Compound; Symmetry; Method; Formation energy [eV/atom]
Ba3PbNd8Pd4O20; Pnc2; r2SCAN meta-GGA; -2.8
LiGe4P3; Amm2; r2SCAN meta-GGA; -0.1
G-phase Nb6Ni16Ge7; -; r2SCAN meta-GGA; -0.4
NbO2Cl; P21/m; r²SCAN+rVV10; -2.5
TlAuBr4; I4/mcm; r²SCAN+rVV10; -0.4
Na2La3Fe3O12; P1; r²SCAN+U; -2.4
Li2PdTe; F-43m; r²SCAN+rVV10; -0.7
BaMg2TeO6; P-31c; r2SCAN meta-GGA; -2.4
Cs2MnFeCl6; P-3m1; r²SCAN+rVV10; -1.9
Li2HgSBr2; Cmc21; r²SCAN+rVV10; -1.2
Na2Ga2As2O7; P-3; r²SCAN+rVV10; -1.8
La2Be3Si3N8; P3; DFT (PBE); -1.2